Computed values

crystal	symmetry	method	result
L12 Pt3Ti	-	DFT (r2SCAN)	convex hull distance ΔE_hull 0.0 meV per atom; cohesive energy Ec 6.35 eV atom⁻¹; D(EF) 0.25 per eV per atom; band-structure Sommerfeld coefficient γ_band 2.36 mJ/(mol K²); theoretical density 17.44 g cm⁻³; SOC-corrected formation energy -0.898 eV atom⁻¹
Al3Rh4Zn	I4/mmm	DFT (r2SCAN)	convex hull distance ΔE_hull 0.0 meV per atom; cohesive energy Ec 5.29 eV atom⁻¹; D(EF) 0.18 per eV per atom; band-structure Sommerfeld coefficient γ_band 3.36 mJ/(mol K²); theoretical density 8.78 g cm⁻³
Ca3CuMg2	Cmcm	DFT (r2SCAN)	convex hull distance ΔE_hull 119 meV per atom; cohesive energy Ec 2.25 eV atom⁻¹; D(EF) 0.67 per eV per atom; band-structure Sommerfeld coefficient γ_band 9.42 mJ/(mol K²); theoretical density 2.24 g cm⁻³
WPt6Cu5	Cmmm	DFT (r2SCAN)	convex hull distance ΔE_hull 10 meV per atom; cohesive energy Ec 5.34 eV atom⁻¹; D(EF) 0.48 per eV per atom; band-structure Sommerfeld coefficient γ_band 13.6 mJ/(mol K²); theoretical density 16.75 g cm⁻³; SOC-corrected formation energy -0.198 eV atom⁻¹
Zr5Si2Se2	Cmce	DFT (r2SCAN)	convex hull distance ΔE_hull 50 meV per atom; cohesive energy Ec 5.92 eV atom⁻¹; D(EF) 0.39 per eV per atom; band-structure Sommerfeld coefficient γ_band 8.37 mJ/(mol K²); theoretical density 6.47 g cm⁻³
GeMg8Pt2	Immm	DFT (r2SCAN)	convex hull distance ΔE_hull 67 meV per atom; cohesive energy Ec 3.11 eV atom⁻¹; D(EF) 0.35 per eV per atom; band-structure Sommerfeld coefficient γ_band 9.1 mJ/(mol K²); theoretical density 5.34 g cm⁻³; SOC-corrected formation energy -0.468 eV atom⁻¹
CaCo4La8	C2/m	DFT (r2SCAN)	convex hull distance ΔE_hull 82 meV per atom; cohesive energy Ec 4.01 eV atom⁻¹; D(EF) 0.78 per eV per atom; band-structure Sommerfeld coefficient γ_band 23.8 mJ/(mol K²); theoretical density 5.54 g cm⁻³
Al2LaNiPt	P4/nmm	DFT (r2SCAN)	convex hull distance ΔE_hull 59 meV per atom; cohesive energy Ec 5.18 eV atom⁻¹; D(EF) 0.71 per eV per atom; band-structure Sommerfeld coefficient γ_band 8.40 mJ/(mol K²); theoretical density 7.97 g cm⁻³; SOC-corrected formation energy -0.886 eV atom⁻¹
GeNb12Sn3	Pmmm	DFT (r2SCAN)	convex hull distance ΔE_hull 18 meV per atom; cohesive energy Ec 5.93 eV atom⁻¹; D(EF) 1.37 per eV per atom; band-structure Sommerfeld coefficient γ_band 51.5 mJ/(mol K²); theoretical density 8.78 g cm⁻³; SOC-corrected formation energy -0.249 eV atom⁻¹
Mo3W	Cmmm	DFT (r2SCAN)	convex hull distance ΔE_hull 6 meV per atom; cohesive energy Ec 6.21 eV atom⁻¹; D(EF) 0.51 per eV per atom; band-structure Sommerfeld coefficient γ_band 4.80 mJ/(mol K²); theoretical density 12.46 g cm⁻³; SOC-corrected formation energy 0.006 eV atom⁻¹
YTiFe10	Pmmm	DFT (r2SCAN)	convex hull distance ΔE_hull 117 meV per atom; cohesive energy Ec 4.57 eV atom⁻¹; D(EF) 0.55 per eV per atom; band-structure Sommerfeld coefficient γ_band 15.6 mJ/(mol K²); theoretical density 6.80 g cm⁻³
TiNbWZn	P4mm	DFT (r2SCAN)	convex hull distance ΔE_hull 68 meV per atom; cohesive energy Ec 5.23 eV atom⁻¹; D(EF) 0.87 per eV per atom; band-structure Sommerfeld coefficient γ_band 8.24 mJ/(mol K²); theoretical density 10.05 g cm⁻³; SOC-corrected formation energy -0.084 eV atom⁻¹
Au3Ba7Rh	Cm	DFT (r2SCAN)	convex hull distance ΔE_hull 57 meV per atom; cohesive energy Ec 3.20 eV atom⁻¹; D(EF) 0.65 per eV per atom; band-structure Sommerfeld coefficient γ_band 16.8 mJ/(mol K²); theoretical density 6.20 g cm⁻³; SOC-corrected formation energy -0.469 eV atom⁻¹
Pd8AgAs2	C2/m	DFT (r2SCAN)	convex hull distance ΔE_hull 38 meV per atom; cohesive energy Ec 4.02 eV atom⁻¹; D(EF) 0.41 per eV per atom; band-structure Sommerfeld coefficient γ_band 10.6 mJ/(mol K²); theoretical density 10.49 g cm⁻³
HfNi2Rh	P4/mmm	DFT (r2SCAN)	convex hull distance ΔE_hull 0.0 meV per atom; cohesive energy Ec 5.89 eV atom⁻¹; D(EF) 0.57 per eV per atom; band-structure Sommerfeld coefficient γ_band 5.32 mJ/(mol K²); theoretical density 12.26 g cm⁻³; SOC-corrected formation energy -0.612 eV atom⁻¹
Ag5Zn3	Cmmm	DFT (r2SCAN)	convex hull distance ΔE_hull 21 meV per atom; cohesive energy Ec 2.37 eV atom⁻¹; D(EF) 0.26 per eV per atom; band-structure Sommerfeld coefficient γ_band 4.80 mJ/(mol K²); theoretical density 9.53 g cm⁻³